DFT results

- Cr3N2 (C2/m): r²SCAN partial DOS of Cr 3d states at E_F per eV and Cr atom 0.58, partial DOS of N 2p states at E_F per eV and N atom 0.074
- La5Pt6 (Cmmm): r²SCAN partial DOS of La 5d states at E_F per eV and La atom 0.79, partial DOS of La 4f states at E_F per eV and La atom 0.077, partial DOS of Pt 5d states at E_F per eV and Pt atom 0.18
- Zr3TiAs2 (Immm): r²SCAN partial DOS of Zr 4d states at E_F per eV and Zr atom 0.51, partial DOS of Ti 3d states at E_F per eV and Ti atom 0.51, partial DOS of As 4s states at E_F per eV and As atom 0.006, partial DOS of As 4p states at E_F per eV and As atom 0.056
- La4AsTeSe2 (P2/m): r²SCAN+rVV10 partial DOS of La 5d states at E_F per eV and La atom 0.67, partial DOS of La 4f states at E_F per eV and La atom 0.14, partial DOS of As 4s states at E_F per eV and As atom 0.002, partial DOS of As 4p states at E_F per eV and As atom 0.069, partial DOS of Te 5s states at E_F per eV and Te atom 0.001, partial DOS of Te 5p states at E_F per eV and Te atom 0.068
- Ba2PdAu2 (C2/m): r²SCAN partial DOS of Ba 5d states at E_F per eV and Ba atom 0.55, partial DOS of Pd 4d states at E_F per eV and Pd atom 0.16, partial DOS of Au 5d states at E_F per eV and Au atom 0.051
- ZrPtAgIn (F-43m): r²SCAN partial DOS of Zr 4d states at E_F per eV and Zr atom 0.71, partial DOS of Pt 5d states at E_F per eV and Pt atom 0.18, partial DOS of Ag 4d states at E_F per eV and Ag atom 0.075, partial DOS of In 5s states at E_F per eV and In atom 0.011, partial DOS of In 5p states at E_F per eV and In atom 0.22
- LaMg2Bi2 (Cmcm): r²SCAN+rVV10 partial DOS of La 5d states at E_F per eV and La atom 0.41, partial DOS of La 4f states at E_F per eV and La atom 0.077, partial DOS of Bi 6s states at E_F per eV and Bi atom 0.020, partial DOS of Bi 6p states at E_F per eV and Bi atom 0.20
- Ag6ZnAl (P4/mmm): r²SCAN partial DOS of Ag 4d states at E_F per eV and Ag atom 0.047, partial DOS of Zn 3d states at E_F per eV and Zn atom 0.004, partial DOS of Al 3p states at E_F per eV and Al atom 0.59
- cubic perovskite LaMnO3: r²SCAN+U partial DOS of La 5d states at E_F per eV and La atom 0.003, partial DOS of La 4f states at E_F per eV and La atom 0.006, partial DOS of Mn 3d states at E_F per eV and Mn atom 0.26, partial DOS of O 2p states at E_F per eV and O atom 0.062
- Ti2MnAl3 (P63/mmc): r²SCAN partial DOS of Ti 3d states at E_F per eV and Ti atom 0.80, partial DOS of Mn 3d states at E_F per eV and Mn atom 0.42, partial DOS of Al 3p states at E_F per eV and Al atom 0.093
- SrMg2Au2 (I4/mmm): r²SCAN partial DOS of Sr 4d states at E_F per eV and Sr atom 0.85, partial DOS of Au 5d states at E_F per eV and Au atom 0.048
- Y3Pt3Ga8 (C2/m): r²SCAN partial DOS of Y 4d states at E_F per eV and Y atom 0.49, partial DOS of Pt 5d states at E_F per eV and Pt atom 0.18, partial DOS of Ga 4s states at E_F per eV and Ga atom 0.036, partial DOS of Ga 4p states at E_F per eV and Ga atom 0.21